Calculated properties

We ran r2SCAN shifted to the HSE06 gap+SOC on Bi12SnO20 (#197) and found that its refractive index at long wavelengths is 2.38, its electronic permittivity is 5.66, its refractive index at 589 nm is 2.50, its Abbe number is 14, its onset of direct absorption at 1 per μm is 3.49 eV and its calculated onset above band gap is 0.26 eV.